| Formula | Space group | System | Functional | Remark | Result | experimental value |
|---|---|---|---|---|---|---|
| Ti4C2SbAs | P-6m2 | - | DFT-r2SCAN | - | average Bader volume of Ti 9.3 Å³; average Bader volume of C 14.0 Å³; average Bader volume of Sb 26.0 Å³; average Bader volume of As 21.2 Å³ | - |
| delta-AuSn | P63/mmc | -0.5% uniaxial strain along [11-20] | DFT-PBEsol | doubtful: the k-mesh, or the interpolation on it, may be too coarse; without LO-TO splitting | highest optical phonon frequency at Γ 162 cm^-1 | - |
| In2YSe4 | R-3m | - | r2SCAN+rVV10 | - | bulk elastic modulus 32 GPa | - |
| Tl3Cu3Ta2S8 | C2 | - | r2SCAN+rVV10 | - | enthalpy of formation -0.76 eV per atom | - |
| AgY2KS4 | Cmcm | - | DFT-r2SCAN | - | EFG tensor eigenvalue V_zz for K 0.75 ×10²¹ V/m²; EFG asymmetry (K) 0.18; absolute value of eQV_zz/h at the potassium nucleus 1.09 MHz; highest ν_NQR(K) 0.548 MHz; EFG tensor eigenvalue V_zz for Ag -3.58 ×10²¹ V/m²; EFG asymmetry (Ag) 0.92 | - |
| Rh4Mg7Ca3 | C2/m | - | DFT-r2SCAN | metallic, and in good metals electrons carry most of the heat | ratio of bulk to shear moduli (K/G) 2.34; compressional wave velocity 4.85 km/s; transverse sound velocity 2.53 km/s; v_m 2.83 km/s; characteristic Debye temperature Θ 306 K; minimum phonon thermal conductivity 0.73 W m-1 K-1 | - |
| strontium bismuth tantalum oxide | Aea2 | - | DFT-r2SCAN | - | r2SCAN gap without SOC 2.86 eV | SrBi2Ta2O9 (Cmc21): band gap = 3.94 eV (photoconductivity) |
| TaTi2Ge6 | C222 | - | DFT-r2SCAN | - | ρλ figure of merit along the worst transport axis 20.0 ×10⁻¹⁶ Ω m² | - |